Computed values

## RbNp(PO₄)₂ (space group C2/m)
r2SCAN+U results
μ_0M_s: 0.11 T

## Ti₃CoPd₂ (space group P4/mmm)
r2SCAN results
μ_0M_s: 0.26 T
degree of spin polarisation at the Fermi energy: 28 %

## Li₂CrUS₄ (space group P2/m)
r2SCAN results
μ_0M_s: 0.47 T
degree of spin polarisation at the Fermi energy: 100 %

## Ba₂IrO₆ (space group P6₃mc)
r2SCAN results
μ_0M_s: 0.088 T
degree of spin polarisation at the Fermi energy: 93 %

## Rb₂BaPuF₈ (space group I4̄m2)
r2SCAN+U results
μ_0M_s: 0.21 T

## La₂Sc₂Ge₂O (space group I4/mmm)
r2SCAN results
μ_0M_s: 0.13 T
degree of spin polarisation at the Fermi energy: 44 %

## K2NaRuCl6 (space group C2/m)
r2SCAN+rVV10 results
μ_0M_s: 0.047 T